rVV10 run on orthorhombic Cl3F (Cmc21, no. 36), external pressure of 6 GPa (remark: without LO-TO splitting) finished: highest Γ-point phonon frequency = 437 cm-1
r2SCAN run on SrMo2Ge2C (P4/mmm) finished: σ_abs/V for a small spherical nanoparticle in water at λ = 400–700 nm = 13 μm²/μm³, σ_abs/V for a small spherical nanoparticle in water at λ = 700–1350 nm = 4.0 μm²/μm³
r2SCAN run on tetragonal Ir2TaZrLa (I-4m2, no. 119) finished: modulus of rigidity (G) = 47.1 GPa, modulus of elasticity = 128 GPa, lateral contraction ratio ν = 0.36, volumetric mass density = 12.1 g/cm3, bulk modulus = 148 GPa, universal anisotropic index = 0.46
r²SCAN+rVV10 run on Y2(CN2)3 (R-3c) finished: modulus of rigidity (G) = 21 GPa, modulus of elasticity = 58 GPa
RPBE run on cubic SnPtMg (F-43m, no. 216), (110) face finished: hydrogen adsorption energy calculated with the RPBE functional = -0.01 eV, E_ads of CO (RPBE) = -0.84 eV, RPBE adsorption energy of H relative to that of CO = 0.83 eV
HLE17 run on Pb2MgSnS4 (P2/m) finished: theoretical bandgap energy = 0.65 eV
r²SCAN+rVV10 run on tetragonal ordered CuGa0.5Al0.5Te2 (I-42m, no. 121), at a temperature of 300 K finished: size of cubic forces relative to harmonic forces in per cent for classical thermal motion = 20, four-phonon scattering as a percentage of all scattering of heat-carrying phonons = 18, Wigner coherence term as a percentage of total κL = 1
r²SCAN and HSE06 run on orthorhombic PdCuO2 (Pmna, no. 53) finished: vibrational frequency with the highest IR intensity = 599 cm-1, IR intensity of the most intense mode = 477 km/mol, infrared intensity sum = 1435 km/mol, highest LO frequency of the IR-active modes = 659 cm-1